First-principles data

| compound | space group | theory | result |
|---|---|---|---|
| Cu2ZnIn2S5 | No. 8 | r2SCAN | cell volume V (20 atoms) 417.8 Å³ |
| AuPbCl3 | No. 6 | optB86b-vdW | cell volume V (5 atoms) 150.3 Å³; volume per atom 30.05 Å³ |
| TaWCN | No. 25 | PBE | cell volume V 43.07 Å³; number of atoms in the cell 4 |
| antifluorite lithium telluride | - | rev-vdW-DF2 | cell volume V 272.5 Å³; number of formula units Z 4 |
| lithium niobate-type zinc metagermanate | - | PBEsol | cell volume V (hexagonal axes) 287.4 Å³; number of formula units Z 6; volume per atom 9.581 Å³ |
| Heusler MnCo2Sn | - | r2SCAN | cell volume V (Z = 4) 210.8 Å³ |
| NiAs-type ScTe | P63/mmc | PBEsol | cell volume V (4 atoms) 98.50 Å³; volume per atom 24.62 Å³ |
| SrCa3 | Pm-3m | PBEsol | cell volume V (4 atoms) 172.9 Å³ |
| LaAuS | No. 62 | PBE | cell volume V 329.8 Å³; number of atoms in the cell 12 |
| Ba3Sr3Ir3Al2Ga | No. 8 | r2SCAN | cell volume V (24 atoms) 842.6 Å³ |
| TaSi2 (tantalum disilicide) | No. 139 | PBE+SOC | cell volume V (6 atoms) 88.46 Å³; volume per atom 14.74 Å³ |
| Cu3Sn | No. 221 | SevenNet-0 (machine-learned potential) | cell volume V (Z = 1) 57.93 Å³; volume per atom 14.48 Å³ |
| VNi | Amm2 | r2SCAN+rVV10 | cell volume V (12 atoms) 139.7 Å³ |
| Ba4Au4BiSb3 | No. 215 | r2SCAN+SOC | cell volume V 391.0 Å³; number of formula units Z 1 |
| GaAl2N2Sb | No. 119 | PET-OMat-S (machine-learned potential) | cell volume V 194.1 Å³; number of formula units Z 2 |
| BaSrPtO4 | No. 107 | PBE | cell volume V 214.3 Å³; number of formula units Z 2 |
| Pb5ZnSe6 | No. 12 | HSE06 | cell volume V (24 atoms) 665.6 Å³ |
| CeSH | No. 194 | PBEsol | cell volume V 95.19 Å³; number of formula units Z 2 |
| Pb3STe2 | No. 164 | HSE06 | cell volume V (6 atoms) 190.2 Å³ |
| ZrTa6W | Pm-3 | PET-MAD-S 1.6 (machine-learned potential) | cell volume V 147.7 Å³; number of atoms in the cell 8 |
| Mg2HfSe4 | No. 65 | r2SCAN+rVV10 | cell volume V (Z = 2) 321.9 Å³ |
| Cd3Hg2S5 | No. 44 | LDA | cell volume V 487.6 Å³; number of atoms in the cell 20 |
| Li5Cu3Re8O32 | No. 3 | r2SCAN | cell volume V (Z = 1) 1182 Å³ |
| ScInGaAl | No. 47 | r2SCAN | cell volume V 75.26 Å³; number of formula units Z 1 |
| Cs2NiMnS4 | No. 70 | r2SCAN+rVV10 | cell volume V (64 atoms) 1801 Å³ |
| RbVI3 | No. 194 | r2SCAN+U | cell volume V 392.3 Å³; number of atoms in the cell 10 |
| SrInMnO4 | No. 62 | PBE+U | cell volume V (Z = 4) 452.2 Å³ |
| K2Se | Pnma | r2SCAN+rVV10 | cell volume V (Z = 4) 398.0 Å³ |
| InSc2AlN4 | No. 115 | LDA | cell volume V (8 atoms) 105.6 Å³ |
| Nd2Fe12P7 | No. 174 | r2SCAN | cell volume V (Z = 1) 277.0 Å³ |
| TcSO6F | No. 14 | r2SCAN+rVV10 | cell volume V 472.7 Å³; number of atoms in the cell 36 |
| ThNbB4 | No. 65 | r2SCAN | cell volume V (24 atoms) 283.4 Å³; volume per atom 11.81 Å³ |